Calculated properties

rock-salt magnesium sulfide (#225); revPBE; frequency of the q = 0 transverse optical mode: 213 cm^-1 [experiment: zone-centre TO phonon 237 cm⁻¹ (NaCl type)]